[HSE06+D3] triclinic In2TeS5 in P-1: total spin moment per formula unit = 0.00 μB
[PBE+U] rhombohedral Ba5Nb4MnO15 in R-3m (remark: another spin order may be lower): total spin moment per formula unit = 5.47 μB
[DFT (r2SCAN)] CsPS3 in Immm: total spin moment per formula unit = 0.00 μB
[DFT (r2SCAN)] Ni2AsSe in P-6m2: total spin moment per formula unit = 0.00 μB
[DFT (r2SCAN)] monoclinic CsAg2VSe2S2 in P2: total spin moment per formula unit = 0.00 μB
[r2SCAN+U] rhombohedral In3MoO6 in R3: total spin moment per formula unit = 0.00 μB
[DFT (r2SCAN)] orthorhombic Fe3Si2 in Pnma: total spin moment per formula unit = 6.49 μB
[DFT (r2SCAN)] trigonal Mg3Cu2Sn3 in P3m1: total spin moment per formula unit = 0.00 μB
[DFT (r2SCAN)] hexagonal YNi4Cu in P-6m2: total spin moment per formula unit = 1.24 μB
[DFT (r2SCAN)] Ag5Cd8 in I-43m: total spin moment per formula unit = 0.00 μB
[DFT (r2SCAN)] hexagonal Co7Al in P-6m2: total spin moment per formula unit = 11.59 μB
[DFT (r2SCAN)] cubic Sc4MgRu6As6 in Im-3m (remark: the magnetic order is undecided): total spin moment per formula unit = 1.0 μB
[r2SCAN+rVV10] molybdomenite (PbSeO3): total spin moment per formula unit = 0.00 μB
[DFT (r2SCAN)] orthorhombic TiMnZnGa in Pmmm: total spin moment per formula unit = 0.00 μB
[WC] rhombohedral MnPtS2 in R-3m (remark: another spin order may be lower): total spin moment per formula unit = 1.87 μB
[BEEF-vdW] cubic MgYCo4 in F-43m: total spin moment per formula unit = 4.69 μB